B3LYP gives Ba3MgNb2O9 [P-3m1, no. 164] a cell volume V (15 atoms) of 210.6 Å³ and a volume per atom of 14.04 Å³.
MACE-MPA-0 (machine-learned potential) predicts that Nb5WC3 [P3m1] has a cell volume V (Z = 1) of 124.0 Å³.
r2SCAN predicts that In2F3 [P-1, no. 2] has a cell volume V of 183.0 Å³ and a number of atoms in the cell of 10.
rev-vdW-DF2 predicts that 1T-GeI2 has a cell volume V of 107.1 Å³ and a number of formula units Z of 1.
r2SCAN gives CeHoEr2N4 [P2/m, no. 10] a cell volume V of 116.9 Å³ and a number of atoms in the cell of 8.
PET-OMat-S (machine-learned potential) predicts that TeMoO6 [P4/mmm, no. 123] has a cell volume V of 111.2 Å³, a number of formula units Z of 1 and a volume per atom of 13.90 Å³.
r2SCAN gives ThRu4Sb12 [Im-3, no. 204] a cell volume V (Z = 2) of 808.9 Å³.
PET-MAD-S 1.6 (machine-learned potential) predicts that Rb3BiSbCl9 [P3m1, no. 156] has a cell volume V of 460.5 Å³ and a number of atoms in the cell of 14.